First-principles data

Sr(OH)2·H2O in Pm; HSE06 hybrid DFT; theoretical least direct gap 6.49 eV
NaAgF4 in I4/mcm; HSE06 hybrid DFT; theoretical least direct gap 3.50 eV
Al$_{10}$SiO$_{17}$ in P6$_{3}$mc, No. 186; HSE06 hybrid DFT; theoretical least direct gap 6.64 eV; density 3.15 g/cm³; energy above competing phases 32 meV/atom
ZrSeS in P3m1; r2SCAN meta-GGA; theoretical least direct gap 1.58 eV